Calculated properties

Within r2SCAN, ScRhSi2 (space group Pnma, No. 62) is found to have a 11 component of the elastic stiffness tensor in Voigt notation of 298 GPa, a 12 component of the elastic stiffness tensor in Voigt notation of 96.4 GPa, a 13 component of the elastic stiffness tensor in Voigt notation of 54.8 GPa, a 22 component of the elastic stiffness tensor in Voigt notation of 261 GPa, a 23 component of the elastic stiffness tensor in Voigt notation of 85.0 GPa and a 33 component of the elastic stiffness tensor in Voigt notation of 317 GPa.
Within r2SCAN, Cr2Rh (space group Fd-3m, No. 227) is found to have a 11 component of the elastic stiffness tensor in Voigt notation of 415 GPa, a 12 component of the elastic stiffness tensor in Voigt notation of 199 GPa and a 44 component of the elastic stiffness tensor in Voigt notation of 146 GPa.